AgCd2Au7 (Cm) by PET-MAD-S 1.6 (machine-learned potential) -> volume of the unit cell 361.8 Å³, number of formula units Z 2
AuAgF4 (I4/mcm) by r2SCAN -> volume of the unit cell (24 atoms) 353.0 Å³
Ca3GeO5 (P4/ncc) by r²SCAN+rVV10 -> volume of the unit cell (36 atoms) 505.8 Å³
Ba2TeF2 (P-3m1) by r2SCAN -> volume of the unit cell (Z = 1) 145.0 Å³
SiGeC2 (Pmn2_1) by GFN1-xTB (tight binding) -> volume of the unit cell (8 atoms) 99.08 Å³
TaSn2ScO6 (Amm2) by PBEsol -> volume of the unit cell 272.3 Å³, number of formula units Z 2
L21-AlTiNi2 by PBE0 -> volume of the unit cell 199.5 Å³, number of atoms in the cell 16
Hg3GaNi2Co2 (Fmmm) by MACE-MPA-0 (machine-learned potential) -> volume of the unit cell (32 atoms) 481.6 Å³, volume per atom 15.05 Å³
Cr2B3 (Cmcm) by r2SCAN -> volume of the unit cell (20 atoms) 159.2 Å³
AlPtCa (Pnma) by r2SCAN -> volume of the unit cell 238.8 Å³, number of atoms in the cell 12, volume per atom 19.90 Å³
α′-InAg3 by SCAN -> volume of the unit cell (4 atoms) 72.44 Å³
Hf2TiZr3Ge4 (Amm2) by r²SCAN+rVV10 -> volume of the unit cell 370.7 Å³, number of atoms in the cell 20, volume per atom 18.53 Å³
Sn4Pt (Ccce) by HSE06 -> volume of the unit cell (20 atoms) 472.3 Å³
MoAs (P6_3/mmc) by PBEsol -> volume of the unit cell (Z = 4) 126.8 Å³
W7MoSe16 (P-6m2) by r²SCAN+rVV10 -> volume of the unit cell 496.1 Å³, number of atoms in the cell 24
Ti6C2N (P42/mnm) by SevenNet-0 (machine-learned potential) -> volume of the unit cell (Z = 2) 232.5 Å³
ZnSnO2 (P6_3mc) by r²SCAN+rVV10 -> volume of the unit cell (8 atoms) 121.0 Å³, volume per atom 15.13 Å³
PdMgBN (P4/nmm) by PBEsol -> volume of the unit cell (Z = 2) 95.20 Å³
Bi2Se3 (Imm2) by r²SCAN+rVV10 -> volume of the unit cell 305.4 Å³, number of formula units Z 2, volume per atom 30.54 Å³
cubic CdRbF3 (Pm-3m) by PBEsol -> volume of the unit cell (5 atoms) 85.81 Å³, volume per atom 17.16 Å³
CdMgAg4La2 (P4/mmm) by PBE -> volume of the unit cell (8 atoms) 191.8 Å³
NiIr4 (R-3m) by r²SCAN+rVV10 -> volume of the unit cell (hexagonal axes, 15 atoms) 201.8 Å³
orthorhombic inverse perovskite Ca3SiO (Pnma) by r2SCAN -> volume of the unit cell (Z = 4) 418.5 Å³, volume per atom 20.93 Å³
Sn2SSe2Te (P3m1) by rev-vdW-DF2 -> volume of the unit cell 163.4 Å³, number of formula units Z 1